DFT results

| formula | space group | method | result |
|---|---|---|---|
| Cu<sub>2</sub>Ag<sub>2</sub>Sn | P2<sub>1</sub>/m, monoclinic | r2SCAN+rVV10 | cell volume V (10 atoms) 157.5 Å³ |
| ScMnS2 | P4/mmm | PET-OMat-S (machine-learned potential) | cell volume V 69.44 Å³; number of formula units Z 1; volume per atom 17.36 Å³ |
| xenotime YPO<sub>4</sub> | - | PET-OMAD-S (machine-learned potential) | cell volume V 285.2 Å³; number of formula units Z 4 |
| Cd4S2SeTe | I-42m | DFT (PBEsol) | cell volume V 443.4 Å³; number of formula units Z 2 |
| Cs<sub>2</sub>PbCl<sub>3</sub>I<sub>3</sub> | R3m, rhombohedral | DFT (PBE) | cell volume V (hexagonal axes) 1137 Å³; number of formula units Z 3 |
| Cs2F | P63/mmc | r2SCAN+rVV10 | cell volume V (6 atoms) 276.5 Å³; volume per atom 46.08 Å³ |
| InF | P4/nmm, tetragonal | r2SCAN+rVV10 | cell volume V 74.24 Å³; number of formula units Z 2 |
| Mg<sub>2</sub>PdPt | P4/mmm, tetragonal | DFT (r2SCAN) | cell volume V (4 atoms) 62.16 Å³; volume per atom 15.54 Å³ |